r²SCAN+U gives Ca₂FeAl₂Si₃O₁₃ (No. 11) a unit cell volume (42 atoms) of 461.2 Å³.
OFR2 gives Sr₂SSe (No. 160) a unit cell volume (hexagonal axes) of 342.1 Å³ and a number of formula units Z of 3.
LDA predicts that Sr₂GeS₃ (No. 15) has a unit cell volume of 575.3 Å³ and a number of formula units Z of 4.
r²SCAN gives NaMn₂Br₆ (No. 5) a unit cell volume of 472.0 Å³, a number of atoms in the cell of 18 and a volume per atom of 26.22 Å³.
PET-OMAD-S (machine-learned potential) predicts that AlGaN₂ (No. 123) has a unit cell volume of 35.51 Å³ and a number of formula units Z of 1.
r²SCAN predicts that Y₃IrPt₂Sn₃ (No. 189) has a unit cell volume (Z = 1) of 193.1 Å³.
r²SCAN gives Sc8As3Se4 (C2/m) a unit cell volume of 635.4 Å³ and a number of atoms in the cell of 30.
HSE06+D3 predicts that zinc tin antimonide (No. 122) has a unit cell volume of 481.9 Å³ and a number of atoms in the cell of 16.
PET-OMAD-S (machine-learned potential) predicts that SrPtAl2Si (I4mm) has a unit cell volume (Z = 2) of 193.4 Å³ and a volume per atom of 19.34 Å³.
PBEsol predicts that Y3Li4Ge4 (Immm) has a unit cell volume (Z = 2) of 402.9 Å³.
r²SCAN predicts that L12 CoPt₃ has a unit cell volume (Z = 1) of 57.97 Å³.
LDA gives bismuth telluride (No. 160) a unit cell volume (hexagonal axes, Z = 3) of 499.1 Å³.